Calculated properties

| Crystal | Symmetry | Functional | Result |
|---|---|---|---|
| T′-lanthanum cuprate | I4/mmm, no. 139 | r²SCAN+rVV10 | cell volume V (Z = 2) 198.9 Å³ |
| CaZr2N3 | Immm, no. 71 | DFT-PBEsol | cell volume V 148.4 Å³; number of atoms in the cell 12 |